First-principles data

Q: What does DFT-HSE06 give for TiBiTe2 (P-6m2) (remark: without LO-TO splitting)?
A: The highest optical phonon frequency at Γ is 310 1/cm.